DFT results

[r2SCAN+rVV10] LiBa2Ag3Sb4 [P-4m2]: E_hull = 5 meV per atom, cohesive energy of the solid = 3.35 eV atom⁻¹, N(E_F) = 0.31 per eV per atom, Sommerfeld constant without mass enhancement = 7.4 mJ/(mol K²), volumetric mass density = 6.79 g/cm3, formation energy E_f calculated with spin–orbit coupling (SOC) = -0.674 eV atom⁻¹
[r2SCAN] Rh2CuSn2 [Pmma]: E_hull = 31 meV per atom, cohesive energy of the solid = 4.62 eV atom⁻¹, N(E_F) = 0.44 per eV per atom, Sommerfeld constant without mass enhancement = 5.25 mJ/(mol K²), volumetric mass density = 9.82 g/cm3, formation energy E_f calculated with spin–orbit coupling (SOC) = -0.355 eV atom⁻¹
[r2SCAN] Zr2Pd9Sb [P4/mmm]: E_hull = 22 meV per atom, cohesive energy of the solid = 4.92 eV atom⁻¹, N(E_F) = 0.30 per eV per atom, Sommerfeld constant without mass enhancement = 8.6 mJ/(mol K²), volumetric mass density = 10.86 g/cm3, formation energy E_f calculated with spin–orbit coupling (SOC) = -0.681 eV atom⁻¹
[r2SCAN] TiNbRhIr [I-4m2]: E_hull = 93 meV per atom, cohesive energy of the solid = 6.58 eV atom⁻¹, N(E_F) = 0.91 per eV per atom, Sommerfeld constant without mass enhancement = 8.56 mJ/(mol K²), volumetric mass density = 11.78 g/cm3, formation energy E_f calculated with spin–orbit coupling (SOC) = -0.657 eV atom⁻¹
[r2SCAN] SrCu2SbAs [P4/nmm]: E_hull = 12 meV per atom, cohesive energy of the solid = 3.55 eV atom⁻¹, N(E_F) = 0.35 per eV per atom, Sommerfeld constant without mass enhancement = 4.15 mJ/(mol K²), volumetric mass density = 6.65 g/cm3, formation energy E_f calculated with spin–orbit coupling (SOC) = -0.554 eV atom⁻¹
[r2SCAN] Sc5ZrRh6 [Cmmm]: E_hull = 8 meV per atom, cohesive energy of the solid = 5.91 eV atom⁻¹, N(E_F) = 0.50 per eV per atom, Sommerfeld constant without mass enhancement = 14.2 mJ/(mol K²), volumetric mass density = 7.69 g/cm3
[r2SCAN] VNiIr6 [Fmmm]: E_hull = 90 meV per atom, cohesive energy of the solid = 6.70 eV atom⁻¹, N(E_F) = 0.89 per eV per atom, Sommerfeld constant without mass enhancement = 16.88 mJ/(mol K²), volumetric mass density = 19.24 g/cm3, formation energy E_f calculated with spin–orbit coupling (SOC) = -0.199 eV atom⁻¹
[r2SCAN] TiPt [Pnma]: E_hull = 0.0 meV per atom, N(E_F) = 0.56 per eV per atom, Sommerfeld constant without mass enhancement = 2.64 mJ/(mol K²), volumetric mass density = 12.5 g/cm3, formation energy E_f calculated with spin–orbit coupling (SOC) = -0.999 eV atom⁻¹
[r2SCAN] TiIrZn3 [P21/m]: E_hull = 70 meV per atom, cohesive energy of the solid = 3.61 eV atom⁻¹, N(E_F) = 0.34 per eV per atom, Sommerfeld constant without mass enhancement = 4.00 mJ/(mol K²), volumetric mass density = 9.68 g/cm3, formation energy E_f calculated with spin–orbit coupling (SOC) = -0.365 eV atom⁻¹
[r2SCAN+rVV10] GeTe3 [Pmm2]: E_hull = 93 meV per atom, cohesive energy of the solid = 2.83 eV atom⁻¹, N(E_F) = 0.35 per eV per atom, Sommerfeld constant without mass enhancement = 3.28 mJ/(mol K²), volumetric mass density = 6.29 g/cm3, formation energy E_f calculated with spin–orbit coupling (SOC) = 0.062 eV atom⁻¹
[r2SCAN] TaNbNiP [P21/m]: E_hull = 37 meV per atom, cohesive energy of the solid = 6.38 eV atom⁻¹, N(E_F) = 0.49 per eV per atom, Sommerfeld constant without mass enhancement = 4.60 mJ/(mol K²), volumetric mass density = 10.52 g/cm3, formation energy E_f calculated with spin–orbit coupling (SOC) = -0.769 eV atom⁻¹
[r2SCAN] CoTeSe2 [C2/m]: E_hull = 100 meV per atom, cohesive energy of the solid = 3.16 eV atom⁻¹, N(E_F) = 0.39 per eV per atom, Sommerfeld constant without mass enhancement = 3.68 mJ/(mol K²), volumetric mass density = 6.51 g/cm3, formation energy E_f calculated with spin–orbit coupling (SOC) = -0.156 eV atom⁻¹
[r2SCAN] Ba2CuTaS5 [Cmc21]: E_hull = 82 meV per atom, cohesive energy of the solid = 4.96 eV atom⁻¹, N(E_F) = 0.10 per eV per atom, Sommerfeld constant without mass enhancement = 2.16 mJ/(mol K²), volumetric mass density = 5.21 g/cm3, formation energy E_f calculated with spin–orbit coupling (SOC) = -1.544 eV atom⁻¹
[r2SCAN] AgSbSe2 [I41/amd]: E_hull = 47 meV per atom, cohesive energy of the solid = 2.81 eV atom⁻¹, N(E_F) = 0.10 per eV per atom, Sommerfeld constant without mass enhancement = 1.00 mJ/(mol K²), volumetric mass density = 6.77 g/cm3, formation energy E_f calculated with spin–orbit coupling (SOC) = -0.189 eV atom⁻¹ [experimental value: AgSbSe2 (Fm-3m): formation enthalpy = -0.236 eV/atom (298 K, EMF); AgSbSe2 (halite, Fm-3m): density = 6.6 g/cm³]
[r2SCAN] ordered Hf0.5Zr0.5Fe [Fm-3m]: E_hull = 117 meV per atom, cohesive energy of the solid = 5.42 eV atom⁻¹, N(E_F) = 0.37 per eV per atom, Sommerfeld constant without mass enhancement = 1.74 mJ/(mol K²), volumetric mass density = 10.04 g/cm3, formation energy E_f calculated with spin–orbit coupling (SOC) = -0.082 eV atom⁻¹
[r2SCAN] V2CrMn [P4/mmm]: E_hull = 6 meV per atom, cohesive energy of the solid = 4.13 eV atom⁻¹, N(E_F) = 0.54 per eV per atom, Sommerfeld constant without mass enhancement = 5.12 mJ/(mol K²), volumetric mass density = 6.82 g/cm3
[r2SCAN] ZrPdGa [Pnma]: E_hull = 91 meV per atom, cohesive energy of the solid = 4.93 eV atom⁻¹, N(E_F) = 0.40 per eV per atom, Sommerfeld constant without mass enhancement = 2.82 mJ/(mol K²), volumetric mass density = 8.42 g/cm3
[r2SCAN] LaZnIn3 [I-4m2]: E_hull = 102 meV per atom, cohesive energy of the solid = 2.92 eV atom⁻¹, N(E_F) = 0.28 per eV per atom, Sommerfeld constant without mass enhancement = 3.30 mJ/(mol K²), volumetric mass density = 7.16 g/cm3
[r2SCAN] SrRuGa4 [Pmma]: E_hull = 99 meV per atom, cohesive energy of the solid = 3.66 eV atom⁻¹, N(E_F) = 0.45 per eV per atom, Sommerfeld constant without mass enhancement = 6.42 mJ/(mol K²), volumetric mass density = 6.59 g/cm3
[r2SCAN+rVV10] Nb4MoSe9S [R3m]: E_hull = 12 meV per atom, cohesive energy of the solid = 5.00 eV atom⁻¹, N(E_F) = 0.33 per eV per atom, Sommerfeld constant without mass enhancement = 11.7 mJ/(mol K²), volumetric mass density = 6.16 g/cm3
[r2SCAN] Hf7N8 [P-1]: E_hull = 0.0 meV per atom, cohesive energy of the solid = 7.43 eV atom⁻¹, N(E_F) = 0.20 per eV per atom, Sommerfeld constant without mass enhancement = 7.2 mJ/(mol K²), volumetric mass density = 12.39 g/cm3, formation energy E_f calculated with spin–orbit coupling (SOC) = -1.902 eV atom⁻¹
[r2SCAN] TiPd2Au6 [C2/m]: E_hull = 9 meV per atom, cohesive energy of the solid = 3.97 eV atom⁻¹, N(E_F) = 0.42 per eV per atom, Sommerfeld constant without mass enhancement = 9.00 mJ/(mol K²), volumetric mass density = 15.98 g/cm3, formation energy E_f calculated with spin–orbit coupling (SOC) = -0.268 eV atom⁻¹
[r2SCAN] AgIn4Ga [I4/mcm]: E_hull = 59 meV per atom, cohesive energy of the solid = 2.52 eV atom⁻¹, N(E_F) = 0.37 per eV per atom, Sommerfeld constant without mass enhancement = 5.28 mJ/(mol K²), volumetric mass density = 7.50 g/cm3
[r2SCAN] Y3RhIr2Ga2Sn [Amm2]: E_hull = 41 meV per atom, cohesive energy of the solid = 5.46 eV atom⁻¹, N(E_F) = 0.55 per eV per atom, Sommerfeld constant without mass enhancement = 11.61 mJ/(mol K²), volumetric mass density = 9.49 g/cm3, formation energy E_f calculated with spin–orbit coupling (SOC) = -0.893 eV atom⁻¹